Computed values

rhombohedral Al2As5Sc2Y (R3m); MACE-MPA-0 (machine-learned potential); unit-cell volume (hexagonal axes): 616.8 Å³; number of atoms in the cell: 30; volume per atom: 20.56 Å³
tetragonal Al2SSe2 (I41md); SevenNet-0 (machine-learned potential); unit-cell volume: 557.6 Å³; number of formula units Z: 4
orthorhombic Ga2SiTeZr2 (Cmcm); r²SCAN+rVV10; unit-cell volume (Z = 4): 461.0 Å³; volume per atom: 19.21 Å³
KScSeS (R-3m); r²SCAN+rVV10; unit-cell volume (hexagonal axes, Z = 6): 579.4 Å³